According to PBE0, Rb2Li2Zn2Te3S (C2) (remark: doubtful: it includes the strain energy of another functional's geometry) has an energy of mixing ΔE_mix (reference states: RbLiZnTe2 and RbLiZnS2, both in space group I-4m2) of 18.93 meV per atom.